Calculated properties

We ran r2SCAN shifted to the HSE06 gap on double perovskite CaO6OsSr2 and found that its long-wavelength limit of the optical refractive index n∞ is 2.94, its ε∞ is 8.65, its optical birefringence (λ → ∞) is 0.976, its Δn at 589 nm is 3.000 and its absorption threshold for vertical transitions at α = 1 μm⁻¹ is 1.35 eV.
When Li3CoMn2O6 (lithium cobalt manganese oxide) in C2, monoclinic is calculated with r2SCAN+U, the cell volume per atom is 9 Å3/atom.
When amorphous Ti–Hf–Nb–O (11.4 at.% Ti, 10.1 at.% Hf, 10.1 at.% Nb and 68.4 at.% O) is calculated with r2SCAN with HSE06's shift (remark: a learned potential made the glass), the theoretical Tauc gap is 4.271 eV and the index of refraction at 633 nm is 2.195.
We ran r2SCAN+rVV10 on C9H9BN6O3 in P6_3/m, hexagonal and found that its Bader partial charge averaged over C sites is 0.80 e, its Bader partial charge averaged over H sites is 0.30 e, its Bader partial charge averaged over B sites is 2.41 e, its Bader partial charge averaged over O sites is -1.47 e and its Bader partial charge averaged over N sites is -1.32 e.
When AsFeNPa in P4/nmm, tetragonal is calculated with r2SCAN meta-GGA, the net magnetization is 0.55 T and the spin polarization at EF is -77 %.
When GeRhS3 in C2/m, monoclinic is calculated with r2SCAN+rVV10, the theoretical energy band gap is 0.4 eV.
When bilayer MoCdTeO6 is calculated with r2SCAN+rVV10, the W_sep is 0.549 J/m², the shear-mode force constant per unit area is 39.8 GPa/nm and the interlayer gap between outermost atomic planes is 1.22 Å.
When TlUWO6 (thallium uranium tungsten oxide) in Imma, orthorhombic is calculated with r2SCAN+U, the 6s orbital population per Tl atom (occupied states) is 1.9, the centre of gravity of the occupied Tl 6s states with respect to the top of the valence band is -4.23 eV, the 6p orbital population per Tl atom (occupied states) is 0.3, the centre of gravity of the occupied Tl 6p states with respect to the top of the valence band is -3.36 eV, the 6d orbital population per U atom (occupied states) is 1.6 and the centre of gravity of the occupied U 6d states with respect to the top of the valence band is -4.06 eV.